DFT results

[r2SCAN+U and HSE06] silver copper chromium fluoride AgCuCrF6 [C2/c]: electronic permittivity = 2.44, ionic permittivity = 3.37, refractive index = 1.56, birefringence = 0.074, reflectance below the gap = 0.048, electronic polarisability = 9.52 Å³ per formula unit
[RPBE] (061) Ba4GeO3 surface [Cmcm]: adsorption energy of N by RPBE = 0.10 eV
[r2SCAN+rVV10 with HSE06 band edges] WSeTe/PtTeSe heterobilayer (remark: unreliable, as it has next to no gap; this method failed a lab check: barrier for holes): hole barrier from the lower sheet into the upper = -0.771 eV
[DFT (r2SCAN)] silver calcium bromide AgCa2Br5 [C2/c] (remark: without LO-TO splitting): highest zone-center phonon frequency = 202 cm⁻¹
[DFT (r2SCAN)] titanium palladium indium antimonide Ti2Pd2InSb [I-42d]: hole mass (in the ab plane) = 1.4 m_e, hole mass (along c) = 1.5 m_e
[PET-OMat-S (machine-learned potential)] NiAuPd3Ag [P-6m2] (remark: without LO-TO splitting): highest zone-center phonon frequency = 204 cm⁻¹
[DFT (r2SCAN)] La2Nd2O4Se3 [Amm2] (remark: 4f levels left out): energy above hull = 1 meV/atom, density = 6.35 g/cm³
[r2SCAN+rVV10] a-Se-Ge-As (36 at.% Ge and 20 at.% As, balance Se) (remark: a learned potential made the glass; this method failed its lab check; its conductivities tend to be low): Allen-Feldman thermal conductivity at 300 K = 0.180 W/(m K), thermal diffusivity at 300 K = 0.125 mm²/s
[r2SCAN+SOC] Lu2O2(O2) [C2/m], electrons: Seebeck coefficient at 300 K (doping 1e+18 per cm³) = -727 μV/K, Seebeck coefficient at 300 K (doping 1e+19 per cm³) = -528 μV/K, Seebeck coefficient at 300 K (doping 1e+20 per cm³) = -331 μV/K, Seebeck coefficient at 300 K (doping 1e+21 per cm³) = -144 μV/K
[r2SCAN+rVV10] ordered ZrSe1.5S1.5 [Pm]: bulk modulus = 38 GPa
[evGW0@r2SCAN] PdSiSe3 [C2/m], uniaxial [100] strain of -2%: calculated smallest direct gap = 2.379 eV
[hybrid DFT (HSE06)] Ba3SrZn2W2O12 [R3m]: electronic permittivity = 4.28, refractive index = 2.07, birefringence = 0.001, reflectance below the gap = 0.121, electronic polarisability = 32.9 Å³ per formula unit
[r2SCAN+rVV10] lead titanium oxide Pb15TiO17 [Pmm2]: net magnetic moment = 0.00 μB per atom
[PBE+U] K2WO4 [C2/m]: formation energy = -2.30 eV per atom [experimental value: formation enthalpy -1510.3 kJ/mol]
[DFT (r2SCAN)] ZrTi2Mn intermetallic [Immm]: elastic constant (C44) = 66.2 GPa, elastic constant (C55) = 61.1 GPa, elastic constant (C66) = 42.8 GPa
[DFT (r2SCAN)] barium tin fluoride BaSnF4 [Amm2]: lowest optical phonon at the zone centre (negative if imaginary) = 90.81 cm⁻¹, mean electronic relative permittivity = 2.646, long-wavelength refractive index (mean over directions) = 1.627
[r2SCAN+U] manganese iron gallium oxide MnFeGaO4 [Imma]: hole mass (along a) = 0.64 m_e, hole mass (along c) = 1.7 m_e, hole mass (along b) = 5.6 m_e
[HSE12s] AlSc2In [Pmmm], on the lattice of MgSc2In: lowest optical phonon at the zone centre (negative if imaginary) = 114.2 cm⁻¹
[DFT (r2SCAN)] (110) C15 YFe2 surface, terminated by a half-occupied layer of Fe, with YFe beneath: tensile surface stress averaged over directions = 0.8 N/m
[r2SCAN+rVV10] (010) AgAlTeSe surface [Cc], AgTe-terminated, with AlSe beneath: outer atoms move out from slab middle (Ag) = -0.70 Å, outer atoms move out from slab middle (Te) = 0.53 Å
[r2SCAN, against HSE06's band edges] barium calcium oxide BaCa2O3 [P-3m1], potassium substituting for barium: defect's acceptor level, above the valence-band top = 0.58 eV, defect's deepest level, from the nearer band edge = 0.58 eV
[DFT (r2SCAN)] YHf4Ir5 intermetallic [P4/mmm]: mean Bader charge (Y) = 1.68 e, mean Bader charge (Hf) = 1.80 e, mean Bader charge (Ir) = -1.78 e
[DFT (r2SCAN)] vanadium copper germanide VCu2Ge [I4/mmm], uniaxial [110] strain of -2%: volume = 12.8 Å³ per atom
[rev-vdW-DF2] Tb2OI2 [R-3m] (remark: 4f levels left out): depth of a free layer's highest filled level below the vacuum's = 3.56 eV, calculated excess of a free layer's band gap over the crystal's = 0.00 eV, step in the vacuum level across a free layer = 0.00 eV
[r2SCAN with HSE06 band edges] ordered Mg0.5Hg0.5O [R-3m], native oxygen interstitial, chemical potential limit: equilibrium with host decomposition phases: formation energy with Fermi level in mid gap = 2.75 eV
[r2SCAN+U] cesium indium chromium fluoride CsIn2CrF6 [Pnnm]: energy above hull = 56 meV/atom, density = 4.41 g/cm³
[DFT (PBEsol)] magnesium zinc oxide MgZn2O3 [P3m1], under biaxial strain of +3% in the (0001) plane: lowest optical phonon at the zone centre (negative if imaginary) = 81.85 cm⁻¹
[r2SCAN+rVV10] Bi3Te2Se2 [C2/m]: shear modulus = 10 GPa, Young's modulus = 26 GPa
[hybrid DFT (HSE06)] CuGePS [R3m], aluminum substituting for germanium: transition level above valence band (0/-1) = 0.05 eV, transition level below conduction band (0/-1) = 0.59 eV
[r2SCAN+rVV10] Ca2BiAt [R-3m]: electrons per atom (filled shells, Bi 6s) = 1.8, band centre from the valence band top (filled shells, Bi 6s) = -9.71 eV, electrons per atom (filled shells, Bi 6p) = 5.0, band centre from the valence band top (filled shells, Bi 6p) = -1.03 eV, electrons per atom (filled shells, At 6p) = 5.7, band centre from the valence band top (filled shells, At 6p) = -3.80 eV
[r2SCAN+rVV10] C7H5FO3 [P21/c]: electrons per atom (filled shells, F 2p) = 5.2, band centre from the valence band top (filled shells, F 2p) = -6.05 eV
[r2SCAN+U and HSE06] thulium manganese oxide TmMnO3 [Pnma]: static dielectric constant = 17.3